Calculated properties

According to PBEsol, NiRhCo₈Pt (space group Cm) has a conventional cell volume of 247.7 Å³ and a number of formula units Z of 2.
According to r²SCAN, YScTe₂Se₂ (space group P1̄) has a conventional cell volume of 335.4 Å³, a number of formula units Z of 2 and a volume per atom of 27.95 Å³.
According to HSE06, monoclinic Ba₂BiTaO₆ has a conventional cell volume (Z = 2) of 313.6 Å³ and a volume per atom of 15.68 Å³.
According to r²SCAN, Sc₅Pt₃ (space group P6₃/mcm) has a conventional cell volume (16 atoms) of 310.6 Å³.
According to r²SCAN, NaTl₂ScCl₆ (space group Fm3̄m) has a conventional cell volume of 1089 Å³, a number of atoms in the cell of 40 and a volume per atom of 27.22 Å³.
At the r²SCAN level, TiPdPt (space group P63/mmc) shows a conventional cell volume of 92.21 Å³ and a number of atoms in the cell of 6.
At the r²SCAN+rVV10 level, V2OS3 (space group Pm) shows a conventional cell volume (60 atoms) of 932.4 Å³.
According to rev-vdW-DF2, Ge₂SeS (space group P2₁/m) has a conventional cell volume of 350.6 Å³, a number of atoms in the cell of 16 and a volume per atom of 21.91 Å³.
At the PBEsol level, NbMnRuGa (space group F4̄3m) shows a conventional cell volume of 219.8 Å³ and a number of formula units Z of 4.
According to r²SCAN+rVV10, Cs2TeO3 (space group P321) has a conventional cell volume of 307.7 Å³ and a number of formula units Z of 2.
According to PBE, Mn₃Cr₃O₈ (space group R3̄m) (remark: not the ground state) has a conventional cell volume (hexagonal axes, 42 atoms) of 464.9 Å³.
At the HSE06 level, Ru₃Sn₂Si (space group Cmmm) shows a conventional cell volume of 179.8 Å³, a number of atoms in the cell of 12 and a volume per atom of 14.99 Å³.
According to r²SCAN+U, Cu₂AlCrO₄ (space group P3̄m1) has a conventional cell volume of 82.96 Å³ and a number of atoms in the cell of 8.
At the r²SCAN level, Au2Al3Si5 (space group P3) shows a conventional cell volume of 1546 Å³ and a number of atoms in the cell of 80.
At the PET-OMAD-S (machine-learned potential) level, PdSn4 (space group P4/nbm) shows a conventional cell volume (10 atoms) of 234.0 Å³ and a volume per atom of 23.40 Å³.
At the MS0 level, NiPd₃ (space group Cmmm) (remark: doubtful: the cell isn't fully relaxed) shows a conventional cell volume of 111.3 Å³, a number of atoms in the cell of 8 and a volume per atom of 13.92 Å³.